First-principles data

Within r²SCAN, VCo₂Pd in R3̄m is found to have a plasma frequency of 3.14 eV, a rms Fermi velocity of 2.87 ×10⁵ m/s, a resistivity times mean free path of 17.2 ×10⁻¹⁶ Ω m², a lowest plasma frequency of 2.81 eV, a highest plasma frequency of 3.29 eV and a resistivity times mean free path along best axis of 15.7 ×10⁻¹⁶ Ω m². Within r2SCAN+U, Cs3Rb2NpF9 in P-3m1 is found to have a magnetic moment of 0.20 μB/atom. Cr2AsTe6 in P-31m was studied in SevenNet-l3i5 (machine-learned potential) (remark: doubtful: it relaxed to a cell whose proportions differ from the given one's by over 8%), where its lowest optical phonon at the zone centre (negative if imaginary) equals 33.01 cm⁻¹. Positive charge carriers (holes) in AsSeI in P2₁/c was studied in r2SCAN + spin-orbit coupling, where its highest power factor over relaxation time (300 K) equals 11 ×10¹⁰ W/(m K² s), its highest power factor over relaxation time (600 K) equals 18 ×10¹⁰ W/(m K² s) and its highest power factor over relaxation time (900 K) equals 25 ×10¹⁰ W/(m K² s). LiCuP₂O₆ in C2/c was studied in r²SCAN, where its hole mass (along c) equals 4.1 m_e, its hole mass (along b) equals 5.7 m_e and its hole mass (normal to the bc plane) equals 6.0 m_e. Within r2SCAN+rVV10, Ge₄Te₃S in R3̄m is found to have a volume of 26.9 Å³/atom. A C vacancy (V(C)) in Ho₂Si₄CN₆ in P2₁/c was studied in DD-RSH-CAM (remark: further charges may be stable; 4f levels left out), where its transition level above valence band (-1/-2) equals 3.87 eV, its transition level below conduction band (-1/-2) equals 1.14 eV, its transition level above valence band (-2/-4) equals 4.75 eV and its transition level below conduction band (-2/-4) equals 0.25 eV. Within r²SCAN, Sr₄PdAg₃ in Pmm2 is found to have a resistivity times mean free path along worst axis of 32.9 ×10⁻¹⁶ Ω m². Mg2HgZnS4 in I-42m was studied in r2SCAN with HSE06 band edges, where its p type limit above valence band equals 0.36 eV and its n type limit below conduction band equals 0.06 eV. Within r2SCAN+rVV10, C22H30NiS4 in P-1 is found to have an energy above hull of 106 meV/atom, a cohesive energy of 4.59 eV/atom and a density of 1.48 g/cm³. Within HSE06, Sr₆SeS₅ in C2/m is found to have a theoretical least direct gap of 3.79 eV and a theoretical band gap with spin-orbit coupling of 3.29 eV. Within r²SCAN, Na₅US₅ in C2/m is found to have a volume of 24.4 Å³/atom. Ca2CrTaO6 in P21/m was studied in r2SCAN+U, where its magnetic moment equals 0.00 μB/atom. MgAlO(PO₄) in P2₁/c was studied in r²SCAN, where its field gradient Vzz (Mg) equals 1.78 ×10²¹ V/m², its field gradient's asymmetry (Mg) equals 0.78, its quadrupole coupling size (Mg) equals 8.57 MHz, its highest NQR line (Mg) equals 2.35 MHz, its field gradient Vzz (Al) equals 1.54 ×10²¹ V/m² and its field gradient's asymmetry (Al) equals 0.57. Ba₃Sr₂Ag₂ in C2/m was studied in r²SCAN (remark: metallic, and in good metals electrons carry most of the heat), where its bulk over shear modulus equals 1.83, its longitudinal sound speed equals 2.32 km/s, its transverse sound speed equals 1.30 km/s, its mean sound speed equals 1.45 km/s, its Debye temperature equals 121 K and its minimum lattice thermal conductivity equals 0.21 W/(m K). Within r2SCAN + spin-orbit coupling, K2CrSnF6 in C2/m is found to have a magnetic anisotropy constant of 0.44 MJ/m³ and a magnetic anisotropy energy of 0.45 meV per magnetic atom.